DFT results

Within PET-OMAD-S (machine-learned potential), Ag3ZnCd6Sr (Amm2) is found to have a cell volume (Z = 2) of 469.2 Å³ and a volume per atom of 21.33 Å³.

Ti10Ge3Si3 (P-62m) was studied in DFT (r2SCAN), where its cell volume (16 atoms) equals 250.9 Å³.

Within r2SCAN+U, TaNi2Ho3O9 (P21/c) is found to have a cell volume (60 atoms) of 686.4 Å³.

In2Al2PBi3 (R3m) was studied in PET-OMAD-S (machine-learned potential), where its cell volume (hexagonal axes) equals 753.0 Å³, its number of atoms in the cell equals 24 and its volume per atom equals 31.37 Å³.

Al2ZnAu2Sr (C2/m) was studied in DFT-PBEsol, where its cell volume equals 244.2 Å³, its number of formula units Z equals 2 and its volume per atom equals 20.35 Å³.

ReAg2CsBr8 (P-1) was studied in r2SCAN+rVV10, where its cell volume equals 363.5 Å³ and its number of atoms in the cell equals 12.

TiCu2MgO4 (I-4) was studied in DFT (r2SCAN), where its cell volume equals 190.6 Å³ and its number of formula units Z equals 2.

Al4SrO7 (C2/c) was studied in DFT (r2SCAN), where its cell volume equals 628.3 Å³, its number of atoms in the cell equals 48 and its volume per atom equals 13.09 Å³.

AgCuZnSiTe4 (I-4) was studied in DFT (r2SCAN), where its cell volume equals 451.4 Å³ and its number of formula units Z equals 2.

HgCa (Cmcm) was studied in r2SCAN+SOC, where its cell volume (8 atoms) equals 220.5 Å³ and its volume per atom equals 27.56 Å³.

Within DFT (r2SCAN), AlY2Si2 (Immm) is found to have a cell volume of 203.4 Å³ and a number of formula units Z of 2.

Within DFT-PBEsol, Ti2CN (R-3m) is found to have a cell volume (hexagonal axes) of 230.6 Å³ and a number of atoms in the cell of 24.